Calculated properties

Task: estimate the DFT-PBE result for Li3AlAs2Mo2O14 (space group P-1).
Answer: unit-cell volume (22 atoms) 255.2 Å³ and volume per atom 11.60 Å³

Task: estimate the hybrid DFT (HSE06) result for RuRh7 (space group Fm-3m).
Answer: unit-cell volume (32 atoms) 430.2 Å³

Task: estimate the PET-OMAD-S (machine-learned potential) result for AgCuAs2S2 (space group Pmn21).
Answer: cell volume V 248.6 Å³ and number of formula units Z 2

Q: What does DFT (r2SCAN) give for SrGa2B2O7 (space group Cmcm)?
A: The cell volume is 559.7 Å³ and the number of atoms in the cell is 48.

Q: What does DFT (r2SCAN) give for Sr2Al2SiO7 (space group P21)?
A: The unit-cell volume is 323.8 Å³ and the number of atoms in the cell is 24.

Task: estimate the DFT (r2SCAN) result for YOs2Al2B (space group P4/mmm).
Answer: cell volume 95.87 Å³, number of atoms in the cell 6 and volume per atom 15.98 Å³

Task: estimate the r²SCAN+D3(BJ) result for Hg3P2Cl2 (space group P-1).
Answer: unit cell volume 186.2 Å³ and number of formula units Z 1

Task: estimate the SevenNet-l3i5 (machine-learned potential) result for GaAl2N3 (space group Immm).
Answer: volume of the conventional unit cell 106.2 Å³ and number of atoms in the cell 12

Q: What does hybrid DFT (HSE06) give for Mn2Al2SiGe (space group Imma) (remark: doubtful)?
A: The conventional cell volume (24 atoms) is 381.2 Å³.

Q: What does DFT (r2SCAN) give for La2Ni2In (space group P4/mbm)?
A: The volume of the unit cell is 225.4 Å³ and the number of atoms in the cell is 10.

Task: estimate the hybrid DFT (HSE06) result for wurtsalt ZnZrN2.
Answer: volume of the conventional unit cell (4 atoms) 48.98 Å³

Q: What does HSEsol give for PbCu16Be7Ge7SiTe32 (space group P1)?
A: The cell volume (64 atoms) is 1622 Å³ and the volume per atom is 25.34 Å³.

Task: estimate the DFT-PBE result for antiperovskite Ca3SnO (space group Pm-3m).
Answer: volume of the unit cell (Z = 1) 113.7 Å³

Task: estimate the DFT (LDA) result for half-Heusler HfRhSb.
Answer: cell volume 236.8 Å³ and number of formula units Z 4

Q: What does DFT (r2SCAN) give for N2H8AtCl (space group F-43m)?
A: The volume of the unit cell (48 atoms) is 587.9 Å³.

Q: What does DFT-PBEsol give for defect chalcopyrite CdAl2S4?
A: The volume of the conventional unit cell (Z = 2) is 309.4 Å³ and the volume per atom is 22.10 Å³.